compound & space group & case & method & remark & result \\
\hline
calcium metagermanate wollastonite & - & O-site vacancy, 2i Wyckoff site with reduced coordinates (0.26, 0.32, 0.27) & r²SCAN with HSE06 band edges & further charges may be stable & zero-phonon line (ZPL) for electron capture at q = +2 3.80 eV; reorganisation energy λ for electron capture by a centre of charge +2 2.25 eV; ⟨ħω⟩ (e⁻ capture, initial q = +2) 34 meV; Huang–Rhys factor S (lower bound, electron capture, q = +2) 66.7; configuration-coordinate crossing-point barrier for electron capture by the +2 charge state 0.27 eV; free-to-bound emission peak (radiative electron capture, initial q = +2) 1.55 eV \\
trigonal BaPuTiO6 & #163 & - & r²SCAN+U & - & average Ba Bader charge 1.71 e; average Pu Bader charge 2.66 e; average Ti Bader charge 2.35 e; average O Bader charge -1.12 e \\
amorphous HfO2 & - & Te on Hf's site, mean over sites & r2SCAN & the same calculation in HSE06 failed its lab check; a learned potential made the glass & double donor level (+2/+1) above Ev 1.73 eV; donor level (+1/0) above Ev 1.11 eV; acceptor level (0/−1) above Ev 3.21 eV; transition level (+2/0) above Ev 1.42 eV \\
AcOCl & P4/nmm & - & r²SCAN shifted to the HSE06 gap & - & zero-frequency electronic refractive index 1.92; ε_inf 3.69; refractive index n (λ = 589 nm) 1.95; long-wavelength refractive-index anisotropy 0.015; birefringence value (Δn) at λ = 589 nm 0.016; Abbe number 49 \\
monoclinic Y3Ti3O8Se2 & #11 & - & r²SCAN+U & - & E_f -3.28 eV atom⁻¹ \\
F-43m AlP(110) on R-3m GeSb2Te4(0001) & - & - & r²SCAN+rVV10 with HSE06 band edges & - & valence band offset Ev(AlP) − Ev(GeSb2Te4) -0.797 eV; conduction band offset Ec(AlP) − Ec(GeSb2Te4) 1.24 eV \\
orthorhombic AgTaS3 & #63 & - & HSE06 with spin–orbit coupling & - & intrinsic electrical conductivity divided by the relaxation time at 300 K 0.00042 ×10¹⁸ per Ω m s; intrinsic electrical conductivity divided by the relaxation time at 600 K 0.061 ×10¹⁸ per Ω m s; intrinsic electrical conductivity divided by the relaxation time at 900 K 0.41 ×10¹⁸ per Ω m s \\
C14H13AgF6N5P & P-1 & - & r²SCAN+rVV10 & - & E_hull 258 meV atom⁻¹; atomisation energy per atom 4.83 eV atom⁻¹; mass density 2.05 g/cm³ \\
orthorhombic ZrSe & #62 & - & r2SCAN & - & colour parameter L* 72; CIELAB a* -1; CIELAB yellow-blue coordinate b* 4; CIELAB chroma 4 \\
Ca2Pt4Ga3 & Cmce & - & r2SCAN & - & absorption cross section per particle volume (C_abs/V) for a small sphere immersed in water, 400 to 700 nm 21 μm²/μm³; absorption cross section per particle volume (C_abs/V) for a small sphere immersed in water, 700 to 1350 nm 4.6 μm²/μm³ \\
triclinic Ag2TaPO6 & #2 & - & r2SCAN & - & E_f -2.00 eV atom⁻¹ \\
orthorhombic TbY2Ni(1 1 0) surface & #62 & - & r2SCAN & - & surface energy σ 1.18 J/m^2 \\
rhombohedral K3Cu3P2 & #166 & - & PET-OMAD-S (machine-learned potential) & without LO-TO splitting & top zone-centre optical mode 373 cm⁻¹ \\
monoclinic YCu2O4 & #15 & - & HSE06 & - & maximum magnitude of the atomic-sphere moment μ(Cu) 0.70 μ_B \\
KTaWO6 & Ima2 & - & r2SCAN & - & per-atom electron population of the occupied K(3p) states 6.0; normalized first moment of the occupied K 3p projected density of states about the VBM -11.60 eV; per-atom electron population of the occupied Ta(5d) states 2.3; normalized first moment of the occupied Ta 5d projected density of states about the VBM -3.40 eV; per-atom electron population of the occupied W(5d) states 3.0; normalized first moment of the occupied W 5d projected density of states about the VBM -4.08 eV \\
P63/mmc Hf(0001) on Cm AlGa3N4(010) [wurtzite (11-20)] & - & - & r²SCAN+rVV10 & - & shortest film–substrate distance 2.13 Å; interface dipole potential step ΔV 0.79 eV \\